First-principles data

Compound & Space group & System & Method & Remark & Result \\
\hline
Cs2Ag2ZrSe4 & P4_2/mcm & - & HSE06 hybrid DFT & - & calculated band gap 2.71 eV \\
CoTaTe5 & Cmcm & - & r²SCAN+rVV10 & - & 5p orbital population per Te atom (occupied states) 4.1; normalized first moment of the occupied Te 5p projected density of states about E_F -3.04 eV \\
NaBiP4O12 & P2_1/c & - & r²SCAN shifted to the HSE06 gap + spin-orbit coupling & - & optical absorption edge at 1 μm⁻¹ (direct transitions only) 5.40 eV; calculated blueshift of the absorption onset from the bandgap 0.03 eV; optical absorption edge at 10 μm⁻¹ (direct transitions only) 5.43 eV; direct-transition absorption coefficient α(589 nm) 0.00 per μm; photovoltaic efficiency limit of a 0.5 μm film from direct optical transitions 0.0 % \\
Sc5CoRu4 & P4/mmm & - & r²SCAN + spin-orbit coupling & - & anisotropy constant K -0.041 MJ/m³ \\
alpha-quartz SiO2 & P3_221 & Mg substituting for Si neighboring Ga substituting for Si (MgSi–GaSi) & PBE0 & the host may rearrange around Mg_Si(0) & pairing energy (energy released on pairing) for (Ga_Si–Mg_Si)× from Ga_Si× + Mg_Si× 2.38 eV; pairing energy (energy released on pairing) for (Ga_Si–Mg_Si)′ from Ga_Si′ + Mg_Si× 1.13 eV \\
Ni2S & Cmc21 & - & r2SCAN meta-GGA & - & V/N 12.9 Å³ per atom \\
Na2CaMgSb2 & Pmc2_1 & - & r²SCAN+rVV10 & - & 5s orbital population per Sb atom (occupied states) 1.8; mean energy of the filled antimony 5s states measured from the valence band edge -8.60 eV; 5p orbital population per Sb atom (occupied states) 4.9; mean energy of the filled antimony 5p states measured from the valence band edge -1.63 eV \\
CsGeAsTe3 & P2_1/m & - & r²SCAN+rVV10 & - & convex hull distance ΔE_hull 60 meV per atom; cohesive energy (E_coh) 2.96 eV per atom; mass per unit volume 5.19 g/cc; E_form (SOC) -0.385 eV per atom \\